Computed values

DFT-LDA predicts that HfCu2Zn [Fm-3m, No. 225] has a unit cell volume of 217.9 Å³ and a number of atoms in the cell of 16.
r²SCAN predicts that Ni3Sn2Sb2 [C2/m] has a unit cell volume (14 atoms) of 253.6 Å³.
DFT-LDA predicts that CaAc2O4 [I4/mmm, No. 139] has a unit cell volume (14 atoms) of 227.1 Å³.
r²SCAN predicts that Ti3N2 [R3m, No. 160] has a unit cell volume (hexagonal axes) of 168.9 Å³, a number of atoms in the cell of 15 and a volume per atom of 11.26 Å³.